r2SCAN+rVV10 shifted to the HSE06 gap predicts that Sb2TeSe2 (R3m) has a refractive index at 589 nm (across c) of 5.12 and a refractive index at 589 nm (along c) of 6.34.

r2SCAN predicts that SrRh2Si2 (Fddd) has a field gradient Vzz (Si) of 5.99 ×10²¹ V/m² and a field gradient's asymmetry (Si) of 0.64.

r2SCAN gives YSi3 (No. 139) a unscreened plasma energy of free electrons of 4.25 eV, a least unscreened plasma energy over polarisations of 3.72 eV, a lowest plasmon of 16.78 eV, a plasmonic quality −ε1/ε2 at 633 nm of 0.09, a sunlight absorbed by an opaque piece of 35 % and a daylight through a 10 nm film of 14 %.

r2SCAN predicts that Pd4Pt5Ga4 (No. 87) has a resistivity times mean free path along worst axis of 19.8 ×10⁻¹⁶ Ω m².